Rb2SF6 [Fm-3m] by r²SCAN + spin-orbit coupling → spin splitting of the valence band 0.00 meV, valence-band spin-splitting coefficient α 0.00 eV Å, conduction-band spin splitting 0.00 meV, conduction-band spin-splitting constant α 0.00 eV Å
Ca5Al2P6 [Pbam] by r²SCAN + spin-orbit coupling → spin splitting of the valence band 0.00 meV, valence-band spin-splitting coefficient α 0.00 eV Å, conduction-band spin splitting 0.00 meV, conduction-band spin-splitting constant α 0.00 eV Å